DFT results

r²SCAN+rVV10 predicts that glassy Ge$_{0.32}$Se$_{0.68}$ (remark: a learned potential made the glass) has a mean Born charge (Ge) of 2.33 e and a mean Born charge (Se) of -1.10 e.
r²SCAN+rVV10 with HSE06 band edges predicts that Mg$_{Al}$ in Ag$_{2}$GaAlTe$_{4}$ (silver gallium aluminum telluride) (I$\bar{4}$) (at the chemical potential limit most favorable to the defect) has a formation energy with Fermi level at valence band top (charge 0) of 0.88 eV and a formation energy with Fermi level at valence band top (charge -1) of 0.93 eV.
r2SCAN predicts that PtZr on amorphous Al2O3 (remark: a learned potential made the glass) has a work function of the parted electrode of 3.364 eV and a unrelaxed work of separation of 2.875 J/m².
r²SCAN+rVV10 gives SiAsSe$_{3}$ (R$\bar{3}$) an electron density of states mass of 1.8 m_e, an effective density of conduction states at 300 K of 6.2e+19 per cm³, a distance to the next conduction band of 0.26 eV, a hole mass of 0.70 m_e, a hole density of states mass of 1.7 m_e and an effective density of valence states at 300 K of 5.4e+19 per cm³.